{"formula": "LaFeRuGe2", "sg": "I-4m2, no. 119", "xc": "DFT-r2SCAN", "⟨μ_spin(Fe)⟩ including induced moments [μ_B]": 2.78}
{"formula": "Ti2MnIr2AgGa2", "sg": "P-4m2, no. 115", "xc": "DFT-r2SCAN", "⟨μ_spin(Mn)⟩ including induced moments [μ_B]": 3.11}
{"formula": "AcFeO3", "sg": "Imma, no. 74", "xc": "DFT-r2SCAN", "⟨μ_spin(Fe)⟩ including induced moments [μ_B]": 4.68}
{"formula": "RbK2GdCr2O8", "sg": "C2", "xc": "r²SCAN+U", "remark": "Some of its fitted couplings may be false, so none of these values can be relied on", "⟨μ_spin(Gd)⟩ including induced moments [μ_B]": 7, "⟨μ_spin(Cr)⟩ including induced moments [μ_B]": 1}